- calcium iron oxide Ca$_{4}$FeO$_{5}$ (C2/m, monoclinic): r²SCAN+U unit cell volume (20 atoms) 259.8 Å³
- TiCrIrGa (F-43m): r²SCAN unit cell volume (16 atoms) 225.9 Å³
- tin cadmium mercury selenide Sn$_{4}$Cd$_{3}$HgSe$_{8}$ (R3m, rhombohedral): r²SCAN+D3(BJ) unit cell volume (hexagonal axes) 1444 Å³, number of formula units Z 3
- In2GaAlP4 (R3m): r²SCAN unit cell volume (hexagonal axes) 551.5 Å³, number of formula units Z 3
- CoPt2Cu5 (I4/mmm): MACE-MPA-0 (machine-learned potential) unit cell volume (16 atoms) 206.1 Å³, volume per atom 12.88 Å³
- Th$_{2}$AsO$_{2}$I (P4mm, tetragonal): MACE-MPA-0 (machine-learned potential) unit cell volume 126.5 Å³, number of atoms in the cell 6, volume per atom 21.09 Å³
- manganese nickel germanide MnNiGe (Cmcm, orthorhombic): r²SCAN (remark: doubtful) unit cell volume (12 atoms) 156.9 Å³
- Hf3ScGe4Sb4 (Amm2): r²SCAN unit cell volume 499.9 Å³, number of atoms in the cell 24
- cesium lutetium cadmium sulfide CsLuCdS$_{3}$ (Cmcm, orthorhombic): r²SCAN unit cell volume 677.8 Å³, number of atoms in the cell 24, volume per atom 28.24 Å³
- tetrarooseveltite (bismuth arsenate): HSE06 unit cell volume (24 atoms) 303.1 Å³
- magnesium indium zirconium nitride MgIn$_{2}$ZrN$_{4}$ (I$\bar{4}$2m, tetragonal): HSE12 unit cell volume (Z = 2) 235.3 Å³
- Sr$_{2}$SO$_{5}$ (C2/m, monoclinic): r²SCAN unit cell volume 492.8 Å³, number of formula units Z 4
- Cu$_{2}$O(OH)F (Cc, monoclinic): r²SCAN unit cell volume (24 atoms) 298.6 Å³
- Au-In compound Au$_{3}$In (I4/mmm, tetragonal): PBEsol unit cell volume (8 atoms) 143.1 Å³
- rubidium potassium gallium hydride RbKGa$_{2}$H$_{2}$ (Cm, monoclinic): SevenNet-l3i5+D3(BJ) (machine-learned potential) unit cell volume (12 atoms) 266.3 Å³, volume per atom 22.19 Å³
- Zr$_{4}$CN$_{3}$ (I4/mmm, tetragonal): PET-OMat-S (machine-learned potential) unit cell volume (16 atoms) 197.9 Å³
- Ag3NbO4 (P2/c): r²SCAN unit cell volume 242.4 Å³, number of atoms in the cell 16, volume per atom 15.15 Å³
- Ca-Mg-Pt compound CaMgPt$_{2}$ (P4/mmm, tetragonal): r²SCAN unit cell volume (4 atoms) 71.56 Å³
- KGeNbO$_{5}$ (Pna2$_{1}$, orthorhombic): r²SCAN unit cell volume (Z = 8) 997.1 Å³
- ordered Si$_{0.5}$Sn$_{0.5}$ (P$\bar{3}$m1, trigonal): PBEsol unit cell volume 105.9 Å³, number of atoms in the cell 4
- nickel beryllium silicide Ni$_{7}$BeSi$_{16}$ (Fm$\bar{3}$m, cubic): r²SCAN unit cell volume (96 atoms) 1258 Å³, volume per atom 13.10 Å³
- PbSe$_{2}$ (lead diselenide) (I4/mcm, tetragonal): rev-vdW-DF2 unit cell volume (12 atoms) 325.2 Å³
- Ga$_{2}$AlP$_{2}$As (I$\bar{4}$m2, tetragonal): CHGNet 0.3.0 (machine-learned potential) unit cell volume (Z = 2) 260.2 Å³, volume per atom 21.69 Å³
- Mg4CuSi (I422): HSE06 unit cell volume 224.5 Å³, number of atoms in the cell 12